Q: What does r²SCAN give for Ca2MgCu2 (space group Immm)?
A: The mean Ca Bader volume is 15.8 Å³, the mean Mg Bader volume is 15.7 Å³ and the mean Cu Bader volume is 33.6 Å³.

Q: What does r²SCAN give for Ir2HfIn (space group I4/mmm)?
A: The mean Ir Bader volume is 20.6 Å³, the mean Hf Bader volume is 12.0 Å³ and the mean In Bader volume is 14.2 Å³.

Q: What does r²SCAN give for URh₂Ge₂ (space group #129)?
A: The mean U Bader volume is 21.0 Å³, the mean Rh Bader volume is 18.8 Å³ and the mean Ge Bader volume is 15.2 Å³.

Q: What does r²SCAN give for AcAmN₂ (space group #166)?
A: The mean Ac Bader volume is 22.6 Å³, the mean Am Bader volume is 18.7 Å³ and the mean N Bader volume is 15.5 Å³.

Q: What does r²SCAN give for TiNb₃Mn₄ (space group #123)?
A: The mean Ti Bader volume is 10.0 Å³, the mean Nb Bader volume is 14.2 Å³ and the mean Mn Bader volume is 14.7 Å³.

Q: What does r²SCAN+rVV10 give for CsLiLa₂Se₄ (space group #63)?
A: The mean Cs Bader volume is 37.5 Å³, the mean Li Bader volume is 3.6 Å³, the mean La Bader volume is 22.6 Å³ and the mean Se Bader volume is 40.3 Å³.

Task: estimate the r²SCAN+U result for CsNiPO₄·6H₂O (space group #216).
Answer: mean Cs Bader volume 40.4 Å³, mean Ni Bader volume 8.8 Å³, mean H Bader volume 1.5 Å³, mean P Bader volume 2.8 Å³ and mean O Bader volume 17.1 Å³

Q: What does r²SCAN give for Ba₂Mg₄Ga₃Al (space group #115)?
A: The mean Ba Bader volume is 29.6 Å³, the mean Mg Bader volume is 9.7 Å³, the mean Ga Bader volume is 42.9 Å³ and the mean Al Bader volume is 37.1 Å³.

Q: What does r²SCAN give for Sc₃CSbN (space group #164)?
A: The mean Sc Bader volume is 10.2 Å³, the mean C Bader volume is 17.5 Å³, the mean Sb Bader volume is 31.2 Å³ and the mean N Bader volume is 15.4 Å³.

Task: estimate the r²SCAN result for Nb2Se3 (space group C2/m).
Answer: mean Nb Bader volume 14.4 Å³ and mean Se Bader volume 25.0 Å³

Task: estimate the r²SCAN result for Hf2MnSi2 (space group P4/mbm).
Answer: mean Hf Bader volume 14.5 Å³, mean Mn Bader volume 14.7 Å³ and mean Si Bader volume 19.0 Å³

Task: estimate the r²SCAN+U result for Na₅U₂Cl₁₂ (space group #2).
Answer: mean Na Bader volume 9.5 Å³, mean U Bader volume 19.6 Å³ and mean Cl Bader volume 32.1 Å³

Q: What does r²SCAN give for La₂AuSn₈ (space group #123)?
A: The mean La Bader volume is 23.3 Å³, the mean Au Bader volume is 25.0 Å³ and the mean Sn Bader volume is 28.7 Å³.

Task: estimate the r²SCAN result for SrLa₂YCo (space group #123).
Answer: mean Sr Bader volume 28.0 Å³, mean La Bader volume 36.6 Å³, mean Y Bader volume 36.7 Å³ and mean Co Bader volume 33.2 Å³

Q: What does r²SCAN+rVV10 give for NaBr₂Cl₆ (space group #15)?
A: The mean Na Bader volume is 9.5 Å³, the mean Br Bader volume is 31.0 Å³ and the mean Cl Bader volume is 30.6 Å³.

Task: estimate the r²SCAN result for Y₅Ru₃Ga₂ (space group #199).
Answer: mean Y Bader volume 17.2 Å³, mean Ru Bader volume 30.3 Å³ and mean Ga Bader volume 21.6 Å³

Task: estimate the r²SCAN result for Ni₂PtAu (space group #129).
Answer: mean Ni Bader volume 10.4 Å³, mean Pt Bader volume 16.4 Å³ and mean Au Bader volume 17.2 Å³

Q: What does r²SCAN give for Cu3(P2O7)2 (space group P-1)?
A: The mean Cu Bader volume is 8.0 Å³, the mean P Bader volume is 2.8 Å³ and the mean O Bader volume is 13.7 Å³.

Q: What does r²SCAN give for Mg₂Pd₂Al₃ (space group #12)?
A: The mean Mg Bader volume is 6.5 Å³, the mean Pd Bader volume is 34.0 Å³ and the mean Al Bader volume is 12.9 Å³.

Q: What does r²SCAN+U give for Li₄Mn₃V(PO₄)₄ (space group #6)?
A: The mean Li Bader volume is 3.1 Å³, the mean Mn Bader volume is 10.4 Å³, the mean V Bader volume is 10.9 Å³, the mean P Bader volume is 2.8 Å³ and the mean O Bader volume is 14.6 Å³.

Task: estimate the r²SCAN result for HfCr₃Pt₁₂ (space group #123).
Answer: mean Hf Bader volume 11.1 Å³, mean Cr Bader volume 9.6 Å³ and mean Pt Bader volume 16.9 Å³

Task: estimate the r²SCAN result for Ca5Ag4Al (space group P4/mmm).
Answer: mean Ca Bader volume 15.1 Å³, mean Ag Bader volume 34.8 Å³ and mean Al Bader volume 36.8 Å³

Task: estimate the r²SCAN result for CrPd₉In₂ (space group #123).
Answer: mean Cr Bader volume 10.7 Å³, mean Pd Bader volume 16.3 Å³ and mean In Bader volume 14.5 Å³

Task: estimate the r²SCAN result for Ir2ZrAl (space group I4/mmm).
Answer: mean Ir Bader volume 22.7 Å³, mean Zr Bader volume 11.4 Å³ and mean Al Bader volume 6.3 Å³

Task: estimate the r²SCAN+rVV10 result for La4SiBiSe2 (space group P2/m).
Answer: mean La Bader volume 24.1 Å³, mean Si Bader volume 37.6 Å³, mean Bi Bader volume 43.0 Å³ and mean Se Bader volume 35.2 Å³

Q: What does r²SCAN give for MgAl8 (space group I4/mmm)?
A: The mean Mg Bader volume is 5.8 Å³ and the mean Al Bader volume is 17.9 Å³.

Q: What does r²SCAN give for Ta₃MoS₆ (space group #182)?
A: The mean Ta Bader volume is 13.2 Å³, the mean Mo Bader volume is 14.1 Å³ and the mean S Bader volume is 20.6 Å³.

Task: estimate the r²SCAN+rVV10 result for (NH₄)₂C₈O₄F₄ (space group #12).
Answer: mean C Bader volume 7.3 Å³, mean H Bader volume 2.4 Å³, mean O Bader volume 15.5 Å³, mean N Bader volume 14.4 Å³ and mean F Bader volume 14.8 Å³

Q: What does r²SCAN give for LiRaGaF6 (space group P312)?
A: The mean Li Bader volume is 3.0 Å³, the mean Ra Bader volume is 29.9 Å³, the mean Ga Bader volume is 6.5 Å³ and the mean F Bader volume is 15.8 Å³.

Task: estimate the r²SCAN+rVV10 result for La5GaTe4 (space group I4/m).
Answer: mean La Bader volume 25.0 Å³, mean Ga Bader volume 38.9 Å³ and mean Te Bader volume 42.5 Å³

Task: estimate the r²SCAN+rVV10 result for La₆SbAs₃S₂ (space group #12).
Answer: mean La Bader volume 23.2 Å³, mean Sb Bader volume 40.7 Å³, mean As Bader volume 35.0 Å³ and mean S Bader volume 31.3 Å³

Q: What does r²SCAN give for MnAg3Au6 (space group P-1)?
A: The mean Mn Bader volume is 11.5 Å³, the mean Ag Bader volume is 15.7 Å³ and the mean Au Bader volume is 19.0 Å³.